Simulation summary

## FeIrPt2 in Cmmm, orthorhombic
r2SCAN results
plasma frequency: 6.66 eV
rms Fermi velocity: 5.65 ×10⁵ m/s
resistivity times mean free path: 7.03 ×10⁻¹⁶ Ω m²
lowest plasma frequency: 6.10 eV
highest plasma frequency: 7.50 eV
resistivity times mean free path along best axis: 5.41 ×10⁻¹⁶ Ω m²

## Y3RuO6 in R-3, rhombohedral
r2SCAN results
net moment: 0.10 μB per atom